First-principles data

β-TeO3 by derived from diffusion Monte Carlo on cohesion (with LDA's fixed nodes) and from the RPA on formation and cohesion (on r²SCAN's orbitals) => cohesive-energy deficit in the random-phase approximation (RPA) -0.13 eV per atom